Compound, Symmetry, Functional, Vibrational entropy (50 K) [J/(mol K)], Vibrational entropy (100 K) [J/(mol K)], Vibrational entropy (200 K) [J/(mol K)], Vibrational entropy (298 K) [J/(mol K)], Vibrational entropy (600 K) [J/(mol K)], Vibrational entropy (1000 K) [J/(mol K)], observed
KH4C2PO6, P21, r2SCAN, 24, 69, 144, 204, 350, 489, -
Ba2YBiO6, R-3, r2SCAN, 29, 88, 193, 272, 430, 554, -
boron nitride (BN), P-6m2, r2SCAN+rVV10, 0.6, 2.6, 8.0, 14.4, 33.4, 53.6, "BN (graphite type, P63/mmc): standard entropy = 15.4 J/(mol K) (298 K)"
BiMnVO5 (bismuth manganese vanadium oxide), P-1, r2SCAN+U, 16.8, 52.8, 122.4, 179.2, 299.2, 396.0, -